Calculated properties

compound  space group  case  functional  result
orthorhombic BaAg$_{5}$Se$_{4}$  Immm  -  r2SCAN+rVV10  Ag–Se nearest-neighbor distance 2.67 Å; Ba–Se nearest-neighbor distance 3.17 Å
monoclinic Sc$_{4}$Se$_{5}$  C2/m  -  r2SCAN+rVV10  volume 22.0 Å3/atom
monoclinic Y$_{2}$Tc$_{2}$C$_{3}$  C2/m  (20$\bar{1}$)-oriented surface  r2SCAN  E$_{vac}$ − E$_{F}$ 2.78 eV
monoclinic BaYF$_{5}$  C2/c  (010)-oriented surface, outermost layer 2 F, subsurface Ba, from the bulk band edges  HSE06  surface electron affinity (EA) -1.20 eV